DFT results

Q: What does r2SCAN give for orthorhombic Sc-W-Mo compound ScW₅Mo₆ (Immm)?
A: The mean Bader charge (Sc) is 1.35 e, the mean Bader charge (W) is -0.16 e and the mean Bader charge (Mo) is -0.09 e.

Q: What does r2SCAN and r2SCAN+rVV10 give for monoclinic cadmium zinc telluride CdZnTe₂ (Cm) (remark: signs depend on the cell's orientation)?
A: The Pockels coefficient (r42) is -1.10 pm/V, the Pockels coefficient (r23) is -1.09 pm/V, the Pockels coefficient (r53) is 0.40 pm/V and the Pockels coefficient (r31) is 0.22 pm/V.

Q: What does r2SCANh give for orthorhombic yttrium tungsten nitride YWN₃ (Pna2₁)?
A: The calculated band gap is 2.18 eV.

Q: What does r2SCAN give for SrPdGe3 (I4mm)?
A: The resistivity times mean free path along worst axis is 20.6 ×10⁻¹⁶ Ω m².

Task: estimate the r2SCAN with spin–orbit coupling result for holes in trigonal B12 H18 N2 Na2 (P3̄m1) (remark: The holes are so heavy that they may hop rather than move in bands, which the calculation assumes).
Answer: Seebeck coefficient at 300 K (doping 1e+18 per cm³) 805 μV/K, Seebeck coefficient at 300 K (doping 1e+19 per cm³) 607 μV/K, Seebeck coefficient at 300 K (doping 1e+20 per cm³) 408 μV/K and Seebeck coefficient at 300 K (doping 1e+21 per cm³) 210 μV/K

Q: What does r2SCAN give for orthorhombic Ge2 Hf5 Sb2 (Cmce)?
A: The field gradient Vzz (Ge) is 6.01 ×10²¹ V/m², the field gradient's asymmetry (Ge) is 0.09, the quadrupole coupling size (Ge) is 28.5 MHz, the highest NQR line (Ge) is 4.74 MHz, the field gradient Vzz (Sb) is 6.81 ×10²¹ V/m² and the field gradient's asymmetry (Sb) is 0.41.

Task: estimate the LDA result for LiSrTlCl6 (P312).
Answer: mean electron mass 0.54 m_e

Task: estimate the r2SCAN result for monoclinic Ba1 Bi1 La1 O6 Sr1 (Pc).
Answer: rms displacement at 298 K (La, a) 0.085 Å, rms displacement at 298 K (La, b) 0.080 Å, rms displacement at 298 K (La, c) 0.082 Å, rms displacement at 298 K (Bi, a) 0.064 Å, rms displacement at 298 K (Bi, b) 0.062 Å and rms displacement at 298 K (Bi, c) 0.063 Å